trigonal Ba2(BO3)Br (space group P-3m1, trigonal), Pr_Ba, Wyckoff position 2d (1/3, 2/3, 0.07) / r²SCAN with HSE06 band edges (remark: further charges may be stable) / ZPL energy for hole capture by the 0 charge state 4.28 eV / reorganisation energy λ for hole capture by a centre of charge 0 1.32 eV / average vibrational quantum for hole capture by a center of charge 0 41 meV / lower-bound Huang-Rhys factor for capture of a hole by the defect with charge 0 31.8 / classical hole capture barrier (q = 0) 1.67 eV / emission peak energy for radiative hole capture in charge state 0 2.97 eV
3C-SiC (space group F-43m, cubic), Na_Si / HSE06 hybrid DFT (remark: further charges may be stable) / ZPL energy for hole capture by the -1 charge state 1.68 eV / reorganisation energy λ for hole capture by a centre of charge -1 0.34 eV / average vibrational quantum for hole capture by a center of charge -1 76 meV / lower-bound Huang-Rhys factor for capture of a hole by the defect with charge -1 4.5 / classical hole capture barrier (q = -1) 1.32 eV / emission peak energy for radiative hole capture in charge state -1 1.34 eV
olivine-type Ca2GeO4, N_O, Wyckoff position 4c at (0.41, 0.25, 0.26) / HSE06 hybrid DFT / ZPL energy for hole capture by the -1 charge state 2.83 eV / reorganisation energy λ for hole capture by a centre of charge -1 1.09 eV / average vibrational quantum for hole capture by a center of charge -1 60 meV / lower-bound Huang-Rhys factor for capture of a hole by the defect with charge -1 18.2 / classical hole capture barrier (q = -1) 0.69 eV / emission peak energy for radiative hole capture in charge state -1 1.74 eV
tetragonal In2Se2S (space group I4_1md, tetragonal), V_In / r²SCAN+rVV10 with HSE06 band edges (remark: further charges may be stable) / ZPL position for electron capture by a center of charge +1 1.21 eV / classical CC-diagram barrier to nonradiative electron trapping by a defect of charge +1 0.00 eV
Sr2Al6O11 (space group Pnnm), O vacancy, site 8h at 0.15 0.95 0.16 / HSE06 hybrid DFT (remark: further charges may be stable) / ZPL energy for hole capture by the +1 charge state 3.24 eV / reorganisation energy λ for hole capture by a centre of charge +1 2.00 eV / average vibrational quantum for hole capture by a center of charge +1 62 meV / classical hole capture barrier (q = +1) 0.19 eV / emission peak energy for radiative hole capture in charge state +1 1.24 eV / PL FWHM (300 K, hole capture, initial charge +1) 0.91 eV
β-Li3TaO4 (space group C2/c, monoclinic), Ta_Li, 8f site, fractional coordinates 0.04, 0.1, 0.13 / r²SCAN with HSE06 band edges (remark: further charges may be stable) / ZPL energy for hole capture by the +2 charge state 3.86 eV
monoclinic Sr3WO6 (space group P2_1/c, monoclinic), H_i / r²SCAN with HSE06 band edges (remark: further charges may be stable) / ZPL energy for hole capture by the 0 charge state 3.55 eV / emission peak energy for radiative hole capture in charge state 0 2.71 eV / PL FWHM (300 K, hole capture, initial charge 0) 0.64 eV
orthorhombic BaCaO2 (space group Pnma, orthorhombic), V_Ba / r²SCAN with HSE06 band edges (remark: further charges may be stable) / ZPL position for electron capture by a center of charge -1 3.24 eV / structural relaxation energy after a defect of charge -1 captures an electron 0.86 eV / mean phonon energy ħω for electron capture at q = -1 43 meV / HR factor S, lower limit (e⁻ capture, charge state -1) 20.2 / classical CC-diagram barrier to nonradiative electron trapping by a defect of charge -1 1.63 eV / luminescence peak if a centre of charge -1 captures an electron radiatively 2.38 eV
rhombohedral Ga3AlO6 (space group R-3, rhombohedral), N_O, 18f site, fractional coordinates 0.0, 0.3, 0.38 / r²SCAN with HSE06 band edges (remark: further charges may be stable) / ZPL position for electron capture by a center of charge 0 2.90 eV / structural relaxation energy after a defect of charge 0 captures an electron 1.18 eV / mean phonon energy ħω for electron capture at q = 0 63 meV / HR factor S, lower limit (e⁻ capture, charge state 0) 18.9 / luminescence peak if a centre of charge 0 captures an electron radiatively 1.72 eV
sphene (CaTiSiO5) (space group C2/c, monoclinic), N_O, 8f site, fractional coordinates 0.1, 0.21, 0.62 / r²SCAN with HSE06 band edges (remark: further charges may be stable) / ZPL position for electron capture by a center of charge 0 2.70 eV / structural relaxation energy after a defect of charge 0 captures an electron 1.55 eV / mean phonon energy ħω for electron capture at q = 0 65 meV / HR factor S, lower limit (e⁻ capture, charge state 0) 24.0 / classical CC-diagram barrier to nonradiative electron trapping by a defect of charge 0 0.21 eV / luminescence peak if a centre of charge 0 captures an electron radiatively 1.14 eV
orthorhombic TlLaGeSe4 (space group Pbca, orthorhombic), Sb_Ge / r²SCAN+rVV10 with HSE06 band edges (remark: further charges may be stable) / ZPL energy for hole capture by the -1 charge state 1.02 eV / reorganisation energy λ for hole capture by a centre of charge -1 0.50 eV / average vibrational quantum for hole capture by a center of charge -1 14 meV / lower-bound Huang-Rhys factor for capture of a hole by the defect with charge -1 35.4 / classical hole capture barrier (q = -1) 0.13 eV / emission peak energy for radiative hole capture in charge state -1 0.52 eV
Si2(CN2)N2 (space group Aea2), Ge on C's site / DD-RSH-CAM / ZPL energy for hole capture by the -1 charge state 3.73 eV / reorganisation energy λ for hole capture by a centre of charge -1 1.17 eV / average vibrational quantum for hole capture by a center of charge -1 74 meV / classical hole capture barrier (q = -1) 1.39 eV / emission peak energy for radiative hole capture in charge state -1 2.56 eV / PL FWHM (300 K, hole capture, initial charge -1) 0.74 eV